{"compound": "tetragonal potassium tetrafluoronickelate(II)", "space_group": "I4/mmm", "system": "(001) surface plane", "method": "r2SCAN+U", "surface energy σ [J m⁻²]": 0.2}
{"compound": "monoclinic PtIrSi2", "space_group": "P21/m", "system": "(010) surface plane, thickness t = 7.1 Å", "method": "PBE", "remark": "doubtful: it includes the strain energy of another functional's geometry", "surface energy σ [J m⁻²]": 1.9}